Computed values

PtNi6Au (space group P4/mmm), -2.25% biaxial strain in the (001) plane, other dimensions held
functional: DFT (r2SCAN)
density of states within about 0.2 eV of the Fermi level: 1.244 states/eV per atom
spin polarisation near the Fermi level: -76.06 %
largest spin moment on one atom: 0.772 μB

C15 TiCo2 (space group Fd-3m, no. 227), under +1.8% shear between [001] and [110]
functional: DFT (r2SCAN)
density of states within about 0.2 eV of the Fermi level: 1.339 states/eV per atom
energy relative to the unstrained cell: 1.621 meV/atom
shear stress: 2.427 GPa